Simulation summary

Crystal; Symmetry; Functional; Result
Na4GeS4; P-421c, No. 114; r²SCAN; "shortest Ge–S distance 2.23 Å; shortest Na–S distance 2.77 Å"
LiSr3TaO6; R-3c, No. 167; r²SCAN; "shortest Ta–O distance 2.00 Å; shortest Li–O distance 2.30 Å; shortest Sr–O distance 2.47 Å"
Hf8Co3Cu; C222, No. 21; r²SCAN; "shortest Hf–Co distance 2.64 Å; shortest Hf–Cu distance 2.71 Å"
Tl3Y2NpTe6; C2/m, No. 12; r²SCAN+rVV10; "shortest Y–Te distance 3.09 Å; shortest Np–Te distance 3.15 Å; shortest Tl–Te distance 3.41 Å"